MgZn2Ga [No. 123] was studied in DFT (r2SCAN), where its unscreened plasma energy of free electrons equals 10.08 eV, its least unscreened plasma energy over polarisations equals 9.90 eV, its lowest plasmon equals 12.85 eV, its plasmonic quality −ε1/ε2 at 633 nm equals 1.1, its sunlight absorbed by an opaque piece equals 14 % and its daylight through a 10 nm film equals 10 %.

MgHf3Zn4 [No. 47] was studied in DFT (r2SCAN), where its unscreened plasma energy of free electrons equals 3.09 eV, its least unscreened plasma energy over polarisations equals 2.78 eV, its lowest plasmon equals 15.20 eV, its sunlight absorbed by an opaque piece equals 43 %, its daylight through a 10 nm film equals 20 % and its width of hyperbolic range equals 0.00 eV.

CaHfTaIr2 [No. 119] was studied in DFT (r2SCAN), where its unscreened plasma energy of free electrons equals 3.49 eV, its least unscreened plasma energy over polarisations equals 3.42 eV, its lowest plasmon equals 14.34 eV, its sunlight absorbed by an opaque piece equals 51 %, its daylight through a 10 nm film equals 37 % and its width of hyperbolic range equals 0.00 eV.

TaRh5Al4 [No. 123] was studied in DFT (r2SCAN), where its unscreened plasma energy of free electrons equals 4.64 eV, its least unscreened plasma energy over polarisations equals 4.47 eV, its lowest plasmon equals 20.94 eV, its plasmonic quality −ε1/ε2 at 633 nm equals 0.14, its sunlight absorbed by an opaque piece equals 44 % and its daylight through a 10 nm film equals 28 %.

BaNbAs [No. 129] was studied in r²SCAN+rVV10, where its unscreened plasma energy of free electrons equals 2.36 eV, its least unscreened plasma energy over polarisations equals 1.03 eV, its lowest plasmon equals 11.27 eV, its sunlight absorbed by an opaque piece equals 59 %, its daylight through a 10 nm film equals 37 % and its width of hyperbolic range equals 0.00 eV.

Within DFT (r2SCAN), Sc3PdGaAl2Ge2 [Amm2] is found to have a unscreened plasma energy of free electrons of 3.03 eV, a least unscreened plasma energy over polarisations of 2.56 eV, a lowest plasmon of 15.73 eV, a sunlight absorbed by an opaque piece of 48 %, a daylight through a 10 nm film of 20 % and a width of hyperbolic range of 0.00 eV.

Within DFT (r2SCAN), Ti3PdN [No. 140] is found to have a unscreened plasma energy of free electrons of 2.48 eV, a least unscreened plasma energy over polarisations of 1.95 eV, a lowest plasmon of 13.65 eV, a sunlight absorbed by an opaque piece of 46 %, a daylight through a 10 nm film of 25 % and a width of hyperbolic range of 0.00 eV.

Sr2Tc2Si2C [No. 12] was studied in DFT (r2SCAN), where its unscreened plasma energy of free electrons equals 2.70 eV, its least unscreened plasma energy over polarisations equals 1.80 eV, its lowest plasmon equals 13.18 eV, its sunlight absorbed by an opaque piece equals 56 %, its daylight through a 10 nm film equals 34 % and its width of hyperbolic range equals 0.00 eV.

In3Se2S2 [No. 12] was studied in r²SCAN+rVV10, where its unscreened plasma energy of free electrons equals 2.38 eV, its least unscreened plasma energy over polarisations equals 1.04 eV, its lowest plasmon equals 1.19 eV, its interband onset equals 1.18 eV, its width of clear window above plasmon equals 0.00 eV and its sunlight absorbed by an opaque piece equals 72 %.

SrAl3Ge3 [No. 148] was studied in DFT (r2SCAN), where its unscreened plasma energy of free electrons equals 2.79 eV, its least unscreened plasma energy over polarisations equals 2.00 eV, its lowest plasmon equals 13.80 eV, its sunlight absorbed by an opaque piece equals 62 %, its daylight through a 10 nm film equals 45 % and its width of hyperbolic range equals 0.00 eV.

Ca2Rh3AlSi4 [No. 115] was studied in DFT (r2SCAN), where its unscreened plasma energy of free electrons equals 4.64 eV, its least unscreened plasma energy over polarisations equals 2.68 eV, its lowest plasmon equals 17.12 eV, its plasmonic quality −ε1/ε2 at 633 nm equals 0.95, its sunlight absorbed by an opaque piece equals 35 % and its daylight through a 10 nm film equals 43 %.

Within DFT (r2SCAN), Hf2Cu3Ga [No. 69] is found to have a unscreened plasma energy of free electrons of 4.74 eV, a least unscreened plasma energy over polarisations of 3.72 eV, a lowest plasmon of 15.60 eV, a plasmonic quality −ε1/ε2 at 633 nm of 0.24, a sunlight absorbed by an opaque piece of 42 % and a daylight through a 10 nm film of 30 %.

Na5Sn2 [No. 166] was studied in DFT (r2SCAN), where its unscreened plasma energy of free electrons equals 2.85 eV, its least unscreened plasma energy over polarisations equals 2.35 eV, its lowest plasmon equals 9.74 eV, its sunlight absorbed by an opaque piece equals 55 %, its daylight through a 10 nm film equals 24 % and its width of hyperbolic range equals 0.00 eV.

MgTiAgAu [No. 216] was studied in DFT (r2SCAN), where its unscreened plasma energy of free electrons equals 3.53 eV, its lowest plasmon equals 11.19 eV, its plasmonic quality −ε1/ε2 at 633 nm equals 0.04, its sunlight absorbed by an opaque piece equals 45 %, its daylight through a 10 nm film equals 33 % and its mean interband ε2 from 800 to 2500 nm equals 38.

Within DFT (r2SCAN), Ca2Pt3Ga4Sn [No. 115] is found to have a unscreened plasma energy of free electrons of 5.21 eV, a least unscreened plasma energy over polarisations of 3.25 eV, a lowest plasmon of 14.04 eV, a plasmonic quality −ε1/ε2 at 633 nm of 0.42, a sunlight absorbed by an opaque piece of 35 % and a daylight through a 10 nm film of 30 %.

Ca2Au6In3 [No. 65] was studied in DFT (r2SCAN), where its unscreened plasma energy of free electrons equals 5.71 eV, its least unscreened plasma energy over polarisations equals 5.43 eV, its lowest plasmon equals 10.74 eV, its plasmonic quality −ε1/ε2 at 633 nm equals 1.3, its sunlight absorbed by an opaque piece equals 24 % and its daylight through a 10 nm film equals 29 %.

Within DFT (r2SCAN), TaRh4Zn3 [P4/mmm] is found to have a unscreened plasma energy of free electrons of 3.68 eV, a least unscreened plasma energy over polarisations of 3.49 eV, a lowest plasmon of 15.09 eV, a sunlight absorbed by an opaque piece of 46 %, a daylight through a 10 nm film of 17 % and a width of hyperbolic range of 0.00 eV.

Y6Ir2Ge [Immm] was studied in DFT (r2SCAN), where its unscreened plasma energy of free electrons equals 1.82 eV, its least unscreened plasma energy over polarisations equals 1.66 eV, its lowest plasmon equals 13.46 eV, its sunlight absorbed by an opaque piece equals 46 %, its daylight through a 10 nm film equals 25 % and its width of hyperbolic range equals 0.00 eV.

MnGa2AsO8 [No. 65] was studied in r²SCAN+U, where its unscreened plasma energy of free electrons equals 1.56 eV, its least unscreened plasma energy over polarisations equals 1.28 eV, its lowest plasmon equals 1.07 eV, its width of clear window above plasmon equals 0.00 eV, its sunlight absorbed by an opaque piece equals 82 % and its daylight through a 10 nm film equals 86 %.

Within DFT (r2SCAN), SrCa2YPd [No. 123] is found to have a unscreened plasma energy of free electrons of 2.63 eV, a least unscreened plasma energy over polarisations of 2.40 eV, a lowest plasmon of 9.68 eV, a plasmonic quality −ε1/ε2 at 633 nm of 0.79, a sunlight absorbed by an opaque piece of 37 % and a daylight through a 10 nm film of 45 %.

Pd3InSn2 [No. 63] was studied in DFT (r2SCAN), where its unscreened plasma energy of free electrons equals 6.49 eV, its least unscreened plasma energy over polarisations equals 5.35 eV, its lowest plasmon equals 9.64 eV, its plasmonic quality −ε1/ε2 at 633 nm equals 0.97 and its sunlight absorbed by an opaque piece equals 29 %.

Within DFT (r2SCAN), NiPdAuIn [No. 216] is found to have a unscreened plasma energy of free electrons of 6.60 eV, a plasmonic quality −ε1/ε2 at 633 nm of 0.38, a sunlight absorbed by an opaque piece of 35 %, a daylight through a 10 nm film of 29 % and a mean interband ε2 from 800 to 2500 nm of 15.

Sc4IrAl12 [No. 229] was studied in DFT (r2SCAN), where its unscreened plasma energy of free electrons equals 3.42 eV, its lowest plasmon equals 15.86 eV, its sunlight absorbed by an opaque piece equals 39 %, its daylight through a 10 nm film equals 17 % and its mean interband ε2 from 800 to 2500 nm equals 45.

Within DFT (r2SCAN), Sr2Sn3 [No. 71] is found to have a unscreened plasma energy of free electrons of 5.03 eV, a least unscreened plasma energy over polarisations of 1.50 eV, a lowest plasmon of 11.12 eV, a sunlight absorbed by an opaque piece of 45 % and a width of hyperbolic range of 1.07 eV.